Simulation summary

PBEsol run on Ga₂Al₃P₃As₂ in Imm2, No. 44 finished: volume per atom = 21.3 Å^3/atom